Computed values

## CsMoTeO6 (P312, No. 149)
SOGGA results
unit cell volume: 161.4 Å³
number of atoms in the cell: 9

## Hg6Cd2SeS3Te4 (Pm)
DFT (r2SCAN) results
unit cell volume: 496.1 Å³
number of formula units Z: 1